Simulation summary

crystal & symmetry & method & volume [Å³/atom] \\
\hline
Ag$_2$AuZn$_5$ & I4/mmm & DFT-r2SCAN & 15.2 \\
Sc3CoCu2 & P4/mmm & DFT-r2SCAN & 16.5 \\